DFT results

Crystal  Space group  Functional  Result
tetragonal CuIn2AsTe2  I-4m2  r2SCAN+rVV10  equilibrium volume at 300 K 29.48 A^3/atom; density at 300 K 5.85 g/cm3; bulk modulus K0 in the static approximation 55 GPa; modulus of hydrostatic compression at a temperature of 0 K 54 GPa; modulus of hydrostatic compression at a temperature of 300 K 53 GPa; heat capacity Cp at 300 K 145.2 J/(mol K)
TiNb2C2  R-3m  a learned potential, quasi-harmonic to first order, at constant pressure, without any electrons' part, on a structure that the potential relaxed and DFT didn't  heat capacity at constant pressure at 300 K by a learned potential 93.0 J/(mol K)
tetragonal CoRhGe  P4/nmm  DFT (r2SCAN)  energy above the ground-state hull 104 meV/atom; atomisation energy per atom 4.95 eV/atom; density of states at the Fermi level 0.34 per eV per atom; band-structure Sommerfeld coefficient γ_band 2.43 mJ/(mol K²); ρ 9.77 g/cm3
orthorhombic Ba3Pd2Al9  Immm  DFT (r2SCAN)  energy above the ground-state hull 70 meV/atom; atomisation energy per atom 3.75 eV/atom; density of states at the Fermi level 0.39 per eV per atom; band-structure Sommerfeld coefficient γ_band 13.0 mJ/(mol K²); ρ 4.32 g/cm3
cubic Pt4InSn7  P-43m  DFT (PBEsol)  direction-averaged CLTE at 300 K 11.48 ppm/°C; thermodynamic Grüneisen parameter γth at 300 K 2.039; Cp (300 K) 299.9 J/(mol K); entropy (298.15 K) 506.0 J/(mol K)
Ti5SiSb2  I4/mcm  DFT (r2SCAN)  energy above the ground-state hull 0.0 meV/atom; atomisation energy per atom 4.85 eV/atom; density of states at the Fermi level 0.79 per eV per atom; band-structure Sommerfeld coefficient γ_band 14.96 mJ/(mol K²); ρ 6.14 g/cm3; DFT+SOC formation energy -0.697 eV/atom
tetragonal Y5RuPd4  P4/mmm  DFT (r2SCAN)  energy above the ground-state hull 19 meV/atom; atomisation energy per atom 5.13 eV/atom; density of states at the Fermi level 0.47 per eV per atom; band-structure Sommerfeld coefficient γ_band 11.1 mJ/(mol K²); ρ 7.68 g/cm3
tetragonal SrNiIrSn2  I-4m2  DFT (r2SCAN)  energy above the ground-state hull 92 meV/atom; atomisation energy per atom 4.41 eV/atom; density of states at the Fermi level 0.55 per eV per atom; band-structure Sommerfeld coefficient γ_band 6.45 mJ/(mol K²); ρ 8.60 g/cm3; DFT+SOC formation energy -0.388 eV/atom
orthorhombic HgCd2Te2Se  Cmc21  r2SCAN+rVV10, harmonic  maximum phonon energy ħω_max (r²SCAN) 195 cm^-1; r2SCAN phonon entropy Sph(298 K) 292.8 J/(mol K); phonon ω_min (r2SCAN, negative if imaginary, else 0) 0 cm^-1; RMS displacement of Te along one axis at 0 K (r2SCAN) 0.0435 Å; average vibrational frequency of Te (r2SCAN) 108 cm^-1; r²SCAN average force constant of tellurium 105 N/m
trigonal Ti2SSe2Te  P3m1  PBEsol+DMFT  Sommerfeld parameter γ 4.890 mJ/(mol K²)
tetragonal Sc5MgAu4  P4/mmm  DFT (r2SCAN)  energy above the ground-state hull 63 meV/atom; atomisation energy per atom 4.25 eV/atom; density of states at the Fermi level 0.69 per eV per atom; band-structure Sommerfeld coefficient γ_band 16.2 mJ/(mol K²); ρ 8.58 g/cm3; DFT+SOC formation energy -0.722 eV/atom
monoclinic Sr3NiIn3  C2/m  DFT (r2SCAN)  energy above the ground-state hull 64 meV/atom; atomisation energy per atom 2.88 eV/atom; density of states at the Fermi level 0.58 per eV per atom; band-structure Sommerfeld coefficient γ_band 9.52 mJ/(mol K²); ρ 5.17 g/cm3